Computed values

Calculations on La2Ru3Fe [R-3m] with PBEsol yield a volume of the conventional unit cell (hexagonal axes) of 320.9 Å³, a number of formula units Z of 3 and a volume per atom of 17.83 Å³. Calculations on B<sub>2</sub>PAs [No. 160] with r2SCAN-L yield a volume of the conventional unit cell (hexagonal axes) of 152.5 Å³, a number of atoms in the cell of 12 and a volume per atom of 12.71 Å³. Calculations on HfSSe [No. 156] with PBE+D3(BJ) yield a volume of the conventional unit cell of 68.58 Å³, a number of atoms in the cell of 3 and a volume per atom of 22.86 Å³. With PBEsol+D3(BJ), we obtain for Mg5Se4Te [I-4m2] a volume of the conventional unit cell of 531.6 Å³ and a number of formula units Z of 2. With r²SCAN, we obtain for InMg<sub>2</sub>Sb<sub>2</sub> [No. 164] a volume of the conventional unit cell of 139.8 Å³ and a number of formula units Z of 1. With rigid-ion Morse (force field), we obtain for TiO<sub>2</sub>-II a volume of the conventional unit cell of 124.9 Å³ and a number of atoms in the cell of 12. With r²SCAN, we obtain for Ga<sub>2</sub>NiTa<sub>6</sub> [No. 189] a volume of the conventional unit cell (9 atoms) of 148.6 Å³. Calculations on In<sub>4</sub>Pt<sub>3</sub> [No. 166] with r²SCAN yield a volume of the conventional unit cell (hexagonal axes, 21 atoms) of 442.7 Å³ and a volume per atom of 21.08 Å³. With revPBE0, we obtain for KNbSe2 [P63/mmc] a volume of the conventional unit cell (Z = 2) of 183.4 Å³. With r²SCAN, we obtain for Al<sub>5</sub>PtRhLa [No. 44] a volume of the conventional unit cell (16 atoms) of 296.2 Å³ and a volume per atom of 18.51 Å³. Calculations on MgHF [Cmmm] with HSE06 yield a volume of the conventional unit cell of 126.8 Å³, a number of atoms in the cell of 12 and a volume per atom of 10.56 Å³. Calculations on Sn<sub>3</sub>Be<sub>8</sub>RhSi<sub>4</sub>As<sub>16</sub> [No. 82] with r²SCAN yield a volume of the conventional unit cell of 1290 Å³, a number of atoms in the cell of 64 and a volume per atom of 20.16 Å³. With EAM (force field), we obtain for AgCuTi<sub>2</sub> [No. 123] a volume of the conventional unit cell (Z = 1) of 65.24 Å³. Calculations on NbTiO<sub>4</sub> [No. 65] with optB88-vdW yield a volume of the conventional unit cell (Z = 2) of 135.7 Å³. With r²SCAN, we obtain for WO<sub>2</sub> [No. 60] a volume of the conventional unit cell (Z = 4) of 130.7 Å³. With LDA, we obtain for SnTe2 [P-3m1] a volume of the conventional unit cell (3 atoms) of 89.05 Å³ and a volume per atom of 29.68 Å³. With BEEF-vdW, we obtain for BaCO<sub>3</sub> [No. 44] a volume of the conventional unit cell of 167.9 Å³ and a number of formula units Z of 2. With r²SCAN, we obtain for Ni5In2 [Cccm] a volume of the conventional unit cell of 371.5 Å³ and a number of formula units Z of 4. With PW91, we obtain for LaSb<sub>5</sub>O<sub>12</sub> [No. 166] a volume of the conventional unit cell (hexagonal axes, Z = 3) of 792.0 Å³. With r²SCAN, we obtain for NiPtRhW [No. 119] a volume of the conventional unit cell of 109.6 Å³ and a number of atoms in the cell of 8. With PBEsol, we obtain for PdAuAgGa [I-4m2] a volume of the conventional unit cell (Z = 2) of 125.1 Å³. Calculations on ScCu<sub>2</sub>Bi<sub>2</sub>O<sub>4</sub>Se<sub>2</sub> [No. 139] with r2SCAN+rVV10 yield a volume of the conventional unit cell of 348.3 Å³ and a number of atoms in the cell of 22. With r2SCAN+rVV10, we obtain for AlGa<sub>2</sub>N<sub>3</sub> [No. 44] a volume of the conventional unit cell of 131.9 Å³ and a number of atoms in the cell of 12. With PET-OMat-S (machine-learned potential), we obtain for NbLa<sub>3</sub>O<sub>7</sub> [No. 63] a volume of the conventional unit cell (Z = 4) of 672.1 Å³ and a volume per atom of 15.27 Å³.